Task: estimate the r2SCAN meta-GGA result for Mo3S4 (space group #148).
Answer: Fermi velocity (RMS average) 1.86 10⁵ m/s, plasma frequency ωp along a 1.68 eV, ωp (E ∥ b) 1.68 eV and ωp,c 1.61 eV

Q: What does r2SCAN meta-GGA give for SrKSi2O6 (space group #225)?
A: The Fermi velocity (RMS average) is 2.59 10⁵ m/s, the plasma frequency ωp along a is 2.61 eV, the ωp (E ∥ b) is 2.61 eV and the ωp,c is 2.61 eV.

Task: estimate the r2SCAN meta-GGA result for Ti4InN3 (space group #194).
Answer: Fermi velocity (RMS average) 2.50 10⁵ m/s, plasma frequency ωp along a 1.64 eV, ωp (E ∥ b) 1.64 eV and ωp,c 1.91 eV

Q: What does r2SCAN meta-GGA give for In2SbTe (space group P4/mmm)?
A: The Fermi velocity (RMS average) is 10.97 10⁵ m/s, the plasma frequency ωp along a is 6.03 eV, the ωp (E ∥ b) is 6.03 eV and the ωp,c is 5.68 eV.